Ge2BiSbSe5 (R3m) was studied in vdW-DF-cx, where its unit cell volume (hexagonal axes) equals 723.7 Å³ and its number of atoms in the cell equals 27.
KSe8 (I4/mmm) was studied in hybrid DFT (HSE06), where its unit cell volume equals 660.1 Å³ and its number of formula units Z equals 2.
Within DFT (r2SCAN), LiPd4In (F-43m) is found to have a unit cell volume of 406.4 Å³ and a number of formula units Z of 4.
LaMgSnSb (P4/nmm) was studied in DFT (r2SCAN), where its unit cell volume (Z = 2) equals 225.2 Å³.
ZnWS4 (P2/c) was studied in r2SCAN+rVV10+SOC, where its unit cell volume equals 246.6 Å³, its number of formula units Z equals 2 and its volume per atom equals 20.55 Å³.
GaAl3P4 (Cc) was studied in GFN1-xTB (tight binding), where its unit cell volume equals 693.4 Å³, its number of formula units Z equals 4 and its volume per atom equals 21.67 Å³.
CoPt2Al4 (C2/m) was studied in hybrid DFT (HSE06), where its unit cell volume (Z = 2) equals 202.9 Å³ and its volume per atom equals 14.50 Å³.
Within PET-MAD-S 1.6 (machine-learned potential), InGaAlSb3 (Imm2) is found to have a unit cell volume of 372.8 Å³ and a number of atoms in the cell of 12.
BaHfS3 (barium hafnium sulfide) (R-3) was studied in r2SCAN+rVV10, where its unit cell volume (hexagonal axes) equals 791.1 Å³ and its number of atoms in the cell equals 30.
Within DFT (LDA), B2 W0.5Mo0.5 is found to have a unit cell volume (2 atoms) of 30.35 Å³ and a volume per atom of 15.18 Å³.
MgCd2Te3 (P3m1) was studied in MACE-MPA-0 (machine-learned potential), where its unit cell volume equals 216.5 Å³ and its number of formula units Z equals 1.
LiCdSb (P63mc) was studied in PET-OMat-S (machine-learned potential), where its unit cell volume (6 atoms) equals 151.2 Å³ and its volume per atom equals 25.21 Å³.
ScGe2TaO8 (I-4m2) was studied in vdW-DF2, where its unit cell volume equals 290.8 Å³ and its number of formula units Z equals 2.
HfZr3C2N2 (Cmmm) was studied in BEEF-vdW, where its unit cell volume (16 atoms) equals 200.0 Å³ and its volume per atom equals 12.50 Å³.
Within DFT (LDA), Al3AsP2 (Cc) is found to have a unit cell volume of 499.5 Å³ and a number of formula units Z of 4.
Within DFT (r2SCAN), antiperovskite Mn3PdN (remark: not the ground state; doubtful) is found to have a unit cell volume (Z = 1) of 64.00 Å³.
Within DFT (r2SCAN), Y2NS (R-3m) is found to have a unit cell volume (hexagonal axes, Z = 3) of 212.6 Å³ and a volume per atom of 17.72 Å³.
C6Cl4O2 (P21/c) was studied in HSE06+D3, where its unit cell volume equals 425.9 Å³ and its number of atoms in the cell equals 24.
RbBiSTe (R3m) was studied in DFT (PBEsol), where its unit cell volume (hexagonal axes) equals 391.3 Å³, its number of atoms in the cell equals 12 and its volume per atom equals 32.61 Å³.
Within DFT (PBEsol), Fe2MnNi (P4/mmm) (remark: doubtful) is found to have a unit cell volume of 126.4 Å³ and a number of formula units Z of 3.
Within DFT (PBEsol), Hg2AsI (R3m) is found to have a unit cell volume (hexagonal axes, Z = 3) of 401.1 Å³.
VCrFe4 (F-43m) was studied in PET-OMat-S (machine-learned potential), where its unit cell volume equals 281.3 Å³, its number of atoms in the cell equals 24 and its volume per atom equals 11.72 Å³.
Cu2AlGaSSe3 (P1) was studied in DFT (r2SCAN), where its unit cell volume equals 166.8 Å³, its number of formula units Z equals 1 and its volume per atom equals 20.85 Å³.
Within PET-OMat-S+D3(BJ) (machine-learned potential), MoSSe (P3m1) is found to have a unit cell volume of 222.5 Å³ and a number of formula units Z of 4.